Simulation summary

| Formula | Space group | Method | Heat capacity C_v at 50 K [J/(mol K)] | Heat capacity C_v at 100 K [J/(mol K)] | Heat capacity C_v at 200 K [J/(mol K)] | Heat capacity C_v at 298 K [J/(mol K)] | Heat capacity C_v at 600 K [J/(mol K)] | Heat capacity C_v at 1000 K [J/(mol K)] |
|---|---|---|---|---|---|---|---|---|
| BaIn2Se2S2 | Cccm | r2SCAN+rVV10 | 67.9 | 118.3 | 154.7 | 165.2 | 172.2 | 173.6 |
| O₆Sb₂Sr | P6₃/mcm | r2SCAN meta-GGA | 27.9 | 68.4 | 128.7 | 165.6 | 206.1 | 217.8 |